r2SCAN+rVV10 run on ScSe3 [Cmcm, orthorhombic], partner: Ag(001) finished: work of adhesion to Ag(001) by r2SCAN+rVV10 = 0.89 J/m², wetting ratio with Ag(001) by r2SCAN+rVV10 = 0.35, energy of the interface with Ag(001) by r2SCAN+rVV10 = 0.58 J/m²
r2SCAN+rVV10 run on LaAl3Te6 [P2] finished: density = 4.90 g/cm³, energy above competing phases = 17 meV/atom, cohesive energy = 3.90 eV/atom